Simulation summary

ThNiSn [F-43m] by r2SCAN -> total (electronic + ionic) dielectric constant 30.5
VNa₃S₂Se₂ [Cmm2, no. 35] by r2SCAN -> total (electronic + ionic) dielectric constant 3.3
corundum-type Ta₂Mg₄O₉ by PBE+D3 -> total (electronic + ionic) dielectric constant 12.5; vs measured: static permittivity 14 (ceramic, at microwave frequency, sintered at 1200 C)
CdBeSe₂ [Cm, no. 8], (010) in-plane biaxial strain of -2.25%, no out-of-plane cell relaxation by PBEsol -> total (electronic + ionic) dielectric constant 9.7
Mg₂SiTe₂Se₂ [Fmm2, no. 42] by r2SCAN+D4 -> total (electronic + ionic) dielectric constant 7.7
defect chalcopyrite Al₂HgTe₄ by r2SCAN and r2SCAN+rVV10 -> total (electronic + ionic) dielectric constant 11.9
VCrS₃ [P2₁/m, no. 11] by r2SCAN and PBEsol+U -> total (electronic + ionic) dielectric constant 17.0
CaSr₃O₄ [P4̄3m, no. 215] by r2SCAN+D4 -> total (electronic + ionic) dielectric constant 6.8
Ca₂PoTe [P4/mmm, no. 123] by PBEsol (remark: doubtful) -> total (electronic + ionic) dielectric constant 13.2
BaAu2SnS4 [C2221] by r2SCAN and r2SCAN+rVV10 -> total (electronic + ionic) dielectric constant 11.6
half-Heusler BiNiTm by r2SCAN -> total (electronic + ionic) dielectric constant 23.0
Ca2AsPO7 [Cm] by r2SCAN -> total (electronic + ionic) dielectric constant 7.8
RbY2CsS4 [P-6m2] by PBEsol -> total (electronic + ionic) dielectric constant 12.1
H-type lanthanum disilicate, uniaxial [010] strain of +1.6%, laterally clamped by r2SCAN -> total (electronic + ionic) dielectric constant 14.6
LuInTa2O8 [Cm] by PBEsol -> total (electronic + ionic) dielectric constant 16.5
Co₃Zn₂O₈ [P6₃mc, no. 186] by r2SCAN+U and HSE06 -> total (electronic + ionic) dielectric constant 13.0
Cs₂W₃O₁₂Te [P6₃, no. 173] by HSE06+D3 -> total (electronic + ionic) dielectric constant 19.9
TaPO₅ [P4/nmm, no. 129], at 5 gigapascals by r2SCAN -> total (electronic + ionic) dielectric constant 12.3
ZnCs₂H₄ [Pnma, no. 62] by r2SCAN -> total (electronic + ionic) dielectric constant 7.2
Sr₃Te₂Se [P3̄m1, no. 164] by r2SCAN and r2SCAN+rVV10 -> total (electronic + ionic) dielectric constant 10.3
orthorhombic tin selenide [Pnma, no. 62] by PBE+D3 -> total (electronic + ionic) dielectric constant 54.4; vs measured: static permittivity 45 (orthorhombic, distorted NaCl)
ZrRu₂Si [Fm3̄m, no. 225] by r2SCAN -> total (electronic + ionic) dielectric constant 57.1
Fr2AgBiBr2Cl4 [I4/mmm] by r2SCAN+D4 -> total (electronic + ionic) dielectric constant 10.7
VCsF₄ [P2/c, no. 13] by r2SCAN+U and HSE06 -> total (electronic + ionic) dielectric constant 7.0